CaBe2Ge2-type UCo2P2 (001), outermost layer a half layer of P, subsurface Co / r²SCAN / shift of the outer P atoms toward the vacuum, relative to the slab midplane: -0.26 Å
HfVO4 (001) (space group C2/m, monoclinic), outermost layer O, subsurface O and HfV / r2SCAN+U / shift of the outer O atoms toward the vacuum, relative to the slab midplane: -0.05 Å